Within isotropic Eliashberg theory in r2SCAN, Mg2In7 (P-31m) is found to have a superconducting temperature by isotropic Eliashberg theory in r2SCAN, with any correction for spin-orbit coupling of 2.9 K. Within isotropic Eliashberg theory in r2SCAN, CoNi2CuSi4 (R-3m) (spin-orbit: if heavy) is found to have a superconducting temperature by isotropic Eliashberg theory in r2SCAN, with any correction for spin-orbit coupling of 0.0 K. HfNbSn (Cmce) (spin-orbit: if heavy) was studied in Eliashberg theory (on r2SCAN's linear response, with PBEsol's spin-orbit correction), where its superconducting temperature by isotropic Eliashberg theory in r2SCAN, with any correction for spin-orbit coupling equals 0.0 K, its superconducting temperature by anisotropic Eliashberg theory in r2SCAN, with any correction for spin-orbit coupling equals 0.0 K, its electron-phonon coupling λ equals 0.286, its logarithmic mean energy of the phonons that couple equals 13.6 meV, its Sommerfeld coefficient γ in r2SCAN, with any correction for spin-orbit coupling equals 3.89 mJ/(mol K²) and its product of λ and the phonons' mean square energy in r2SCAN, with any correction for spin-orbit coupling equals 87 meV². HfTa4MoAs6 (P3m1) (spin-orbit: if heavy) was studied in Eliashberg theory (on r2SCAN's linear response, with PBEsol's spin-orbit correction), where its superconducting temperature by isotropic Eliashberg theory in r2SCAN, with any correction for spin-orbit coupling equals 0.0 K, its superconducting temperature by anisotropic Eliashberg theory in r2SCAN, with any correction for spin-orbit coupling equals 0.0 K, its electron-phonon coupling λ in r2SCAN, with any correction for spin-orbit coupling equals 0.18, its logarithmic mean energy of the phonons that couple in r2SCAN, with any correction for spin-orbit coupling equals 16.5 meV, its Sommerfeld coefficient γ in r2SCAN, with any correction for spin-orbit coupling equals 6.97 mJ/(mol K²) and its product of λ and the phonons' mean square energy equals 73 meV².